With DFT-r2SCAN, we obtain for Sc2Sn (space group P6_3/mmc) a μ_0M_s of 0.31 T and a DOS spin polarization at E_F of 26 %.
With DFT-r2SCAN, we obtain for V5FeRu4 (space group P4/mmm) a μ_0M_s of 0.096 T and a DOS spin polarization at E_F of 36 %.
With DFT-r2SCAN, we obtain for CoNi3Pt4 (space group I4/mmm) a μ_0M_s of 0.72 T and a DOS spin polarization at E_F of -63 %.
Calculations on Co2RhPt (space group P4/mmm) with DFT-r2SCAN yield a μ_0M_s of 1.22 T and a DOS spin polarization at E_F of -55 %.
With r2SCAN+rVV10, we obtain for Na2CaNpCl8 (space group P2/m) a μ_0M_s of 0.11 T.
With DFT-r2SCAN, we obtain for Pu2RuAg (space group P4/mmm) a μ_0M_s of 1.41 T and a DOS spin polarization at E_F of 70 %.
With DFT-r2SCAN, we obtain for Sc2Fe5ZnB2 (space group P4/mbm) a μ_0M_s of 0.80 T and a DOS spin polarization at E_F of -41 %.
With DFT-r2SCAN, we obtain for CaEuCu2As2 (space group P-3m1) a μ_0M_s of 0.67 T and a DOS spin polarization at E_F of 93 %.
Calculations on WFeCo (space group Imma) with DFT-r2SCAN yield a μ_0M_s of 1.25 T and a DOS spin polarization at E_F of -7 %.
Calculations on CaYIr6B4 (space group Pmmm) with DFT-r2SCAN yield a μ_0M_s of 0.013 T and a DOS spin polarization at E_F of 7 %.
With DFT-r2SCAN, we obtain for Sr5Ga2Sn (space group I4/mcm) a μ_0M_s of 0.053 T and a DOS spin polarization at E_F of 63 %.
Calculations on NaGd(SeO4)2 (space group P-1) with DFT-r2SCAN yield a μ_0M_s of 0.50 T.
With DFT-r2SCAN, we obtain for Ni12Ga3Sn (space group P4/mmm) a μ_0M_s of 0.20 T and a DOS spin polarization at E_F of -62 %.
With r2SCAN+rVV10, we obtain for CsTcP (space group P4/nmm) a μ_0M_s of 0.029 T and a DOS spin polarization at E_F of -23 %.
With DFT-r2SCAN, we obtain for Fe2TiIn (space group P4/mmm) a μ_0M_s of 0.69 T and a DOS spin polarization at E_F of -29 %.
With r2SCAN+rVV10, we obtain for IrF4 (space group Cmce) a μ_0M_s of 0.19 T.